First-principles data

Rb₄CuAgP₂ (space group Cm, No. 8) was studied in r2SCAN meta-GGA, where its cell volume (48 atoms) equals 1454 Å³ and its volume per atom equals 30.30 Å³.

BeSiF₆ (space group R3̄, No. 148) was studied in r2SCAN meta-GGA, where its cell volume (hexagonal axes) equals 219.8 Å³ and its number of formula units Z equals 3.

Within rVV10, NbMoWReSe₈ (space group Pmm2, No. 25) is found to have a cell volume of 258.7 Å³ and a number of formula units Z of 1.

Within r²SCAN+rVV10, AgBiSeI₂ (space group Cmcm, No. 63) is found to have a cell volume (Z = 4) of 614.8 Å³.

Within DFT (PBEsol), In3Pb (space group Cmmm) is found to have a cell volume (8 atoms) of 214.3 Å³ and a volume per atom of 26.78 Å³.

Within HSE12s, Cu₃AsSe₃S (space group R3m, No. 160) is found to have a cell volume (hexagonal axes) of 501.4 Å³ and a number of formula units Z of 3.

Ni₂Te₃ (space group R3̄, No. 148) was studied in r²SCAN+rVV10, where its cell volume (hexagonal axes, 30 atoms) equals 627.4 Å³ and its volume per atom equals 20.91 Å³.

YScAu₂Ge₂ (space group P3m1, No. 156) was studied in DFT (PBEsol), where its cell volume equals 115.4 Å³ and its number of atoms in the cell equals 6.

Within r2SCAN meta-GGA, SrNiLiGa (space group R3m, No. 160) is found to have a cell volume (hexagonal axes) of 250.1 Å³, a number of formula units Z of 3 and a volume per atom of 20.84 Å³.

TaW3Mo4Ru4Pt4 (space group Immm) was studied in HISS, where its cell volume (Z = 2) equals 469.5 Å³.

Within DFT (PBEsol), Mg₂ZnCdSe₄ (space group Cm, No. 8) is found to have a cell volume of 410.1 Å³, a number of formula units Z of 2 and a volume per atom of 25.63 Å³.

NaGaO2 (space group R-3m) was studied in SevenNet-0 (machine-learned potential), where its cell volume (hexagonal axes, 12 atoms) equals 152.9 Å³.

Within DFT (PBEsol), TaNbO4 (space group Cmmm) is found to have a cell volume of 140.1 Å³ and a number of formula units Z of 2.

hafnium germanate (space group Pmmn, No. 59) was studied in MACE-MPA-0 (machine-learned potential) (remark: doubtful: it relaxed to a cell whose proportions differ from the given one's by over 8%), where its cell volume equals 134.8 Å³ and its number of atoms in the cell equals 12.

Within r2SCAN meta-GGA, Sc₃AlSi₂ (space group Cmcm, No. 63) is found to have a cell volume (24 atoms) of 456.7 Å³ and a volume per atom of 19.03 Å³.

Within r2SCAN meta-GGA, Si2S3 (space group P-31m) is found to have a cell volume of 242.3 Å³, a number of atoms in the cell of 10 and a volume per atom of 24.23 Å³.

Within DFT (PBEsol), KRbLaYTeS₃ (space group Pm, No. 6) is found to have a cell volume of 238.8 Å³ and a number of atoms in the cell of 8.

NaBaAgSnS₄ (space group I4̄, No. 82) was studied in DFT (PBEsol), where its cell volume (Z = 2) equals 398.3 Å³ and its volume per atom equals 24.90 Å³.

1T-hafnium diselenide was studied in PBE+D3(BJ), where its cell volume equals 72.85 Å³ and its number of atoms in the cell equals 3.

ammonium hexachloropalladate (space group Fm3̄m, No. 225) was studied in HSE06+D3, where its cell volume (Z = 4) equals 913.2 Å³ and its volume per atom equals 13.43 Å³.

Within DFT (PBEsol), CdZn₄Se₅ (space group R3m, No. 160) is found to have a cell volume (hexagonal axes) of 703.1 Å³, a number of formula units Z of 3 and a volume per atom of 23.44 Å³.

CaNiGa₂ (space group Cmcm, No. 63) was studied in r2SCAN meta-GGA, where its cell volume equals 298.6 Å³ and its number of formula units Z equals 4.

Within r2SCAN meta-GGA, Ba₃NiZn₂ (space group Cmcm, No. 63) is found to have a cell volume (24 atoms) of 834.7 Å³.

Ga₄AlP₃NSb (space group Cm, No. 8) was studied in r2SCAN meta-GGA, where its cell volume equals 391.0 Å³ and its number of formula units Z equals 2.